First-principles data

* intermetallic FeCoNiGa (F-43m, no. 216): DFT (r2SCAN) unscreened Drude plasma energy 6.78 eV, ħω of the lowest plasmon 15.51 eV, localized surface plasmon resonance quality factor −ε<sub>1</sub>/ε<sub>2</sub> at 633 nm 0.07, solar absorptance of an opaque sample 39 %, visible transmittance T<sub>vis</sub> at a film thickness of 10 nm 25 %, average interband ε₂ between 800 and 2500 nm 6.2
* CsCl-type ThTe: r2SCAN+rVV10 unscreened Drude plasma energy 4.38 eV, ħω of the lowest plasmon 15.74 eV, solar absorptance of an opaque sample 50 %, visible transmittance T<sub>vis</sub> at a film thickness of 10 nm 45 %, average interband ε₂ between 800 and 2500 nm 23
* intermetallic Pt<sub>2</sub>Zn (I4/mmm, no. 139): DFT (r2SCAN) unscreened Drude plasma energy 7.62 eV, minimum unscreened plasma energy over polarizations 6.36 eV, ħω of the lowest plasmon 21.81 eV, localized surface plasmon resonance quality factor −ε<sub>1</sub>/ε<sub>2</sub> at 633 nm 0.50, solar absorptance of an opaque sample 31 %, visible transmittance T<sub>vis</sub> at a film thickness of 10 nm 27 %
* calcium iridium phosphide Ca<sub>4</sub>Ir<sub>8</sub>P<sub>7</sub> (P2<sub>1</sub>/m, no. 11): DFT (r2SCAN) unscreened Drude plasma energy 2.30 eV, minimum unscreened plasma energy over polarizations 1.37 eV, ħω of the lowest plasmon 20.39 eV, solar absorptance of an opaque sample 51 %, visible transmittance T<sub>vis</sub> at a film thickness of 10 nm 29 %, spectral width of the hyperbolic regime 0.00 eV
* intermetallic Pd<sub>6</sub>PtGa<sub>2</sub> (Fmmm, no. 69): DFT (r2SCAN) unscreened Drude plasma energy 5.72 eV, minimum unscreened plasma energy over polarizations 5.32 eV, localized surface plasmon resonance quality factor −ε<sub>1</sub>/ε<sub>2</sub> at 633 nm 0.58, solar absorptance of an opaque sample 33 %, visible transmittance T<sub>vis</sub> at a film thickness of 10 nm 28 %, spectral width of the hyperbolic regime 0.00 eV
* intermetallic Y<sub>4</sub>RhCu<sub>2</sub>Zn (R-3m, no. 166): DFT (r2SCAN) unscreened Drude plasma energy 4.48 eV, minimum unscreened plasma energy over polarizations 4.24 eV, ħω of the lowest plasmon 12.17 eV, localized surface plasmon resonance quality factor −ε<sub>1</sub>/ε<sub>2</sub> at 633 nm 0.15, solar absorptance of an opaque sample 42 %, visible transmittance T<sub>vis</sub> at a film thickness of 10 nm 42 %
* intermetallic HfTaCr (Imma, no. 74): DFT (r2SCAN) unscreened Drude plasma energy 3.37 eV, minimum unscreened plasma energy over polarizations 3.11 eV, ħω of the lowest plasmon 19.61 eV, localized surface plasmon resonance quality factor −ε<sub>1</sub>/ε<sub>2</sub> at 633 nm 0.03, solar absorptance of an opaque sample 39 %, visible transmittance T<sub>vis</sub> at a film thickness of 10 nm 16 %
* intermetallic Mg<sub>8</sub>AgSn<sub>2</sub> (C2/m, no. 12): DFT (r2SCAN) unscreened Drude plasma energy 4.52 eV, minimum unscreened plasma energy over polarizations 4.47 eV, ħω of the lowest plasmon 11.84 eV, localized surface plasmon resonance quality factor −ε<sub>1</sub>/ε<sub>2</sub> at 633 nm 0.42, solar absorptance of an opaque sample 29 %, visible transmittance T<sub>vis</sub> at a film thickness of 10 nm 13 %
* barium ruthenium rhodium germanide BaRuRhGe<sub>2</sub> (I-4m2, no. 119): DFT (r2SCAN) unscreened Drude plasma energy 3.49 eV, minimum unscreened plasma energy over polarizations 3.01 eV, ħω of the lowest plasmon 12.35 eV, solar absorptance of an opaque sample 53 %, visible transmittance T<sub>vis</sub> at a film thickness of 10 nm 31 %, spectral width of the hyperbolic regime 0.00 eV
* Pd12PtBi3 (P4/mmm): DFT (r2SCAN) unscreened Drude plasma energy 2.29 eV, minimum unscreened plasma energy over polarizations 1.91 eV, localized surface plasmon resonance quality factor −ε<sub>1</sub>/ε<sub>2</sub> at 633 nm 0.21, solar absorptance of an opaque sample 33 %, visible transmittance T<sub>vis</sub> at a film thickness of 10 nm 15 %, spectral width of the hyperbolic regime 0.00 eV
* yttrium cobalt rhodium boride YCoRh<sub>2</sub>B (P4/mmm, no. 123): DFT (r2SCAN) unscreened Drude plasma energy 2.96 eV, minimum unscreened plasma energy over polarizations 2.71 eV, ħω of the lowest plasmon 14.10 eV, solar absorptance of an opaque sample 47 %, visible transmittance T<sub>vis</sub> at a film thickness of 10 nm 15 %, spectral width of the hyperbolic regime 0.00 eV
* BaScPt2Al (I-4m2): DFT (r2SCAN) unscreened Drude plasma energy 3.77 eV, minimum unscreened plasma energy over polarizations 3.34 eV, ħω of the lowest plasmon 12.12 eV, localized surface plasmon resonance quality factor −ε<sub>1</sub>/ε<sub>2</sub> at 633 nm 0.18, solar absorptance of an opaque sample 46 %, visible transmittance T<sub>vis</sub> at a film thickness of 10 nm 38 %
* intermetallic Nb<sub>2</sub>Pd<sub>3</sub>Cu (P4/mmm, no. 123): DFT (r2SCAN) unscreened Drude plasma energy 5.24 eV, minimum unscreened plasma energy over polarizations 4.83 eV, ħω of the lowest plasmon 10.11 eV, localized surface plasmon resonance quality factor −ε<sub>1</sub>/ε<sub>2</sub> at 633 nm 0.49, solar absorptance of an opaque sample 33 %, visible transmittance T<sub>vis</sub> at a film thickness of 10 nm 21 %
* Ba2Ag3Zn2 (C2/m): DFT (r2SCAN) unscreened Drude plasma energy 3.39 eV, minimum unscreened plasma energy over polarizations 2.99 eV, ħω of the lowest plasmon 7.38 eV, localized surface plasmon resonance quality factor −ε<sub>1</sub>/ε<sub>2</sub> at 633 nm 0.55, solar absorptance of an opaque sample 36 %, visible transmittance T<sub>vis</sub> at a film thickness of 10 nm 34 %
* intermetallic YNiAu (C2/m, no. 12): DFT (r2SCAN) unscreened Drude plasma energy 3.84 eV, minimum unscreened plasma energy over polarizations 2.82 eV, ħω of the lowest plasmon 10.55 eV, localized surface plasmon resonance quality factor −ε<sub>1</sub>/ε<sub>2</sub> at 633 nm 0.13, solar absorptance of an opaque sample 41 %, visible transmittance T<sub>vis</sub> at a film thickness of 10 nm 23 %
* intermetallic La<sub>2</sub>Au<sub>4</sub>Al<sub>3</sub> (Cmce, no. 64): DFT (r2SCAN) unscreened Drude plasma energy 2.85 eV, minimum unscreened plasma energy over polarizations 2.66 eV, ħω of the lowest plasmon 12.57 eV, localized surface plasmon resonance quality factor −ε<sub>1</sub>/ε<sub>2</sub> at 633 nm 0.50, solar absorptance of an opaque sample 35 %, visible transmittance T<sub>vis</sub> at a film thickness of 10 nm 24 %